1. tetragonal Ti$_{2}$WNi (space group P4/mmm): DFT (PBEsol) cell volume V 57.53 Å³, number of atoms in the cell 4
2. rhombohedral Sc$_{4}$AuCu$_{2}$Zn (space group R$\bar{3}$m): PET-MAD-S 1.6 (machine-learned potential) cell volume V (hexagonal axes) 434.6 Å³, number of atoms in the cell 24, volume per atom 18.11 Å³
3. HfNiGe (space group F-43m): DFT (r2SCAN) volume of the unit cell 197.2 Å³, number of atoms in the cell 12
4. Ti2RuSeS2 (space group C2): DFT (PBEsol) volume of the unit cell (12 atoms) 179.7 Å³, volume per atom 14.97 Å³
5. monoclinic CuAgGeSeTe$_{2}$ (space group P2$_{1}$): DFT (r2SCAN) unit cell volume 325.4 Å³, number of formula units Z 2, volume per atom 27.12 Å³
6. monoclinic CsMoCl$_{3}$ (space group C2/c): r2SCAN+U+rVV10 unit cell volume (Z = 4) 594.6 Å³, volume per atom 29.73 Å³
7. monoclinic AlGa$_{3}$TiO$_{8}$ (space group Cm): r2SCAN+D3(BJ) conventional cell volume 279.9 Å³, number of atoms in the cell 26
8. tetragonal RuCo$_{2}$Al$_{3}$ (space group P4/mmm): MACE-MPA-0 (machine-learned potential) conventional cell volume 73.96 Å³, number of formula units Z 1, volume per atom 12.33 Å³
9. hexagonal ordered MgZrGa$_{0.5}$Al$_{0.5}$ (space group P$\bar{6}$m2): DFT (r2SCAN) unit cell volume (6 atoms) 116.8 Å³
10. rhombohedral ordered Sn$_{0.125}$Ge$_{0.125}$Si$_{0.75}$ (space group R3m): DFT (r2SCAN) unit-cell volume (hexagonal axes) 529.8 Å³, number of atoms in the cell 24
11. tetragonal Cu$_{4}$O$_{3}$ (space group I4$_{1}$/amd): PBE+D3 unit cell volume 335.2 Å³, number of atoms in the cell 28, volume per atom 11.97 Å³
12. tetragonal AlBF$_{4}$ (space group I$\bar{4}$2m): DFT (PBEsol) (remark: doubtful: two programs disagree under PBEsol) conventional cell volume (Z = 2) 184.8 Å³
13. hexagonal LuOs$_{3}$B$_{2}$ (space group P6/mmm): DFT (PBE) unit-cell volume (Z = 1) 79.63 Å³
14. orthorhombic HfTi$_{3}$N$_{4}$ (space group Pmmm): DFT (r2SCAN) volume of the conventional unit cell 80.89 Å³, number of formula units Z 1
15. hexagonal Ni$_{3}$In$_{2}$Ga (space group P$\bar{6}$m2): DFT (r2SCAN) unit cell volume 95.64 Å³, number of atoms in the cell 6
16. orthorhombic YZr$_{2}$S$_{3}$ (space group Immm): DFT (r2SCAN) unit-cell volume 229.2 Å³, number of atoms in the cell 12
17. hexagonal MoRh$_{6}$Pd (space group P$\bar{6}$m2): DFT (r2SCAN) unit cell volume 112.2 Å³, number of atoms in the cell 8
18. orthorhombic ordered KNa$_{0.5}$Li$_{0.5}$ZnTe$_{2}$ (space group C222): DFT (PBEsol) unit cell volume (20 atoms) 579.5 Å³
19. tetragonal Fe$_{4}$Pd$_{4}$Ni$_{5}$ (space group I4/m): EAM (force field) volume of the unit cell 325.6 Å³, number of formula units Z 2
20. cubic Co$_{7}$NiSi$_{16}$ (space group Fm$\bar{3}$m): DFT (r2SCAN) volume of the conventional unit cell (Z = 4) 1204 Å³
21. tetragonal GeO$_{2}$ (space group P4$_{1}$2$_{1}$2): MACE-MPA-0 (machine-learned potential) volume of the conventional unit cell (12 atoms) 193.2 Å³, volume per atom 16.10 Å³
22. cubic ordered PbHf$_{0.5}$Ti$_{0.5}$O$_{3}$ (space group Fm$\bar{3}$m): DFT (PBEsol) unit cell volume (40 atoms) 519.9 Å³, volume per atom 13.00 Å³
23. tetragonal CdZnS$_{2}$ (space group P$\bar{4}$m2): RPBE volume of the unit cell 96.76 Å³, number of formula units Z 1
24. tetragonal Ti$_{4}$Ir$_{5}$Ga (space group P4/mmm): DFT (r2SCAN) cell volume 146.7 Å³, number of atoms in the cell 10